Calculated properties

* LiCaMnH8 [I-4]: r2SCAN unit cell volume 183.0 Å³, number of atoms in the cell 22, volume per atom 8.320 Å³
* Hf3Te2 [I4/mmm]: r2SCAN+D3(BJ) unit cell volume 246.2 Å³, number of atoms in the cell 10
* RhPtBe2 [Fm-3m]: r2SCAN unit cell volume (Z = 4) 173.6 Å³
* SrLa2Hg3 [P4/mmm]: HSEsol unit cell volume (Z = 1) 177.1 Å³
* TiRhZn [P-3m1]: PBEsol unit cell volume 85.03 Å³, number of formula units Z 2
* TaNbCo2Si2 [P-4m2]: M06-SX unit cell volume 86.11 Å³, number of formula units Z 1, volume per atom 14.35 Å³
* V2Ru5AlB2 [P4/mbm]: r2SCAN unit cell volume (Z = 2) 240.8 Å³
* Ca6GaN5 [P6_3/mcm]: r2SCAN+rVV10 unit cell volume 411.4 Å³, number of atoms in the cell 24, volume per atom 17.14 Å³